Crystal	Symmetry	Functional	Powder d [pm/V]	Largest d with pump and harmonic polarised alike [pm/V]	Miller ratio [pm/V]
GeAsP	C2	DFT-r2SCAN	26.4	41.0	0.055
CuY3SiS7	P63	DFT-r2SCAN	2.67	6.10	0.013